DFT results

- La3O18Si6V (P1): DFT (r2SCAN) (remark: the magnetic order is undecided) largest atomic moment 1.54 μB, magnetisation 0.06 T, lead of parallel spins over the best other order 0.0 meV per magnetic atom
- BiCoPb9Pd10Zr10 (Pmm2): DFT (r2SCAN) (remark: the magnetic order is undecided) largest atomic moment 1.78 μB, magnetisation 0.03 T, size of the spin polarisation at Fermi level 13 %, lead of parallel spins over the best other order -1 meV per magnetic atom